crystal & space group & theory & La–Ir nearest-neighbor distance [Å] & La–In nearest-neighbor distance [Å] \\
\hline
La5Ir2In & I4/mcm & DFT-r2SCAN & 2.96 & 3.50 \\